DFT results

GaIn2Pd4Sr in R-3m by DFT-r2SCAN -> width of the hyperbolic region 0.00 eV, ⟨ε2^inter⟩ (800–2500 nm) 21
CaGa2LaPt2 in P-3m1 by DFT-r2SCAN -> width of the hyperbolic region 0.00 eV, ⟨ε2^inter⟩ (800–2500 nm) 32
Y3Mg2C in Cmmm by DFT-r2SCAN -> width of the hyperbolic region 0.00 eV, ⟨ε2^inter⟩ (800–2500 nm) 28
BiPSn in C2/m by r2SCAN+rVV10 -> width of the hyperbolic region 0.00 eV, ⟨ε2^inter⟩ (800–2500 nm) 42
BaIn9Ir2 in P6/mmm by DFT-r2SCAN -> width of the hyperbolic region 0.00 eV, ⟨ε2^inter⟩ (800–2500 nm) 28
CoZn in P4/mmm by DFT-r2SCAN -> width of the hyperbolic region 0.00 eV, ⟨ε2^inter⟩ (800–2500 nm) 47
Ni2S in C2/c by DFT-r2SCAN -> width of the hyperbolic region 0.00 eV, ⟨ε2^inter⟩ (800–2500 nm) 29
Ta4SnGeC2 in P-6m2 by DFT-r2SCAN -> width of the hyperbolic region 0.00 eV, ⟨ε2^inter⟩ (800–2500 nm) 42
CCuIrSr2 in P4/mmm by DFT-r2SCAN -> width of the hyperbolic region 0.44 eV, ⟨ε2^inter⟩ (800–2500 nm) 9.6
Ba2Mg3Zn4 in Cmce by DFT-r2SCAN -> width of the hyperbolic region 0.00 eV, ⟨ε2^inter⟩ (800–2500 nm) 53
AuIn4IrY2 in Amm2 by DFT-r2SCAN -> width of the hyperbolic region 0.00 eV, ⟨ε2^inter⟩ (800–2500 nm) 28
Ir4Sb3Sr2Zn in P-4m2 by DFT-r2SCAN -> width of the hyperbolic region 0.00 eV, ⟨ε2^inter⟩ (800–2500 nm) 32
CuNi3Si4Y2 in P-4m2 by DFT-r2SCAN -> width of the hyperbolic region 0.00 eV, ⟨ε2^inter⟩ (800–2500 nm) 27
NiRh3Y4 in Pmmm by DFT-r2SCAN -> width of the hyperbolic region 0.00 eV, ⟨ε2^inter⟩ (800–2500 nm) 32
InRu2Sc2 in Immm by DFT-r2SCAN -> width of the hyperbolic region 0.00 eV, ⟨ε2^inter⟩ (800–2500 nm) 31
Al4CaLaPd2 in Amm2 by DFT-r2SCAN -> width of the hyperbolic region 0.00 eV, ⟨ε2^inter⟩ (800–2500 nm) 32